Compound & Symmetry & Case & Method & Surface energy [J/m²] \\
\hline
BaHgSn & P63/mmc & (10-12) surface & r2SCAN & 0.59 \\
Fe1 Nb1 O4(010) surface & Pmmn & - & r2SCAN+U & 0.68 \\
Ge1 Mn1(101) surface & P4/mmm & - & r2SCAN & 0.72 \\
H3 Ni1 Sr1(202̄1) surface & P6₃/mmc & spin-paired calculation & r2SCAN & 0.86 \\